Task: estimate the r²SCAN result for CuRh$_{2}$Zn (space group P4/mmm).
Answer: average atomic basin volume of rhodium from Bader analysis 15.7 Å³, average atomic basin volume of copper from Bader analysis 10.6 Å³ and average atomic basin volume of zinc from Bader analysis 10.2 Å³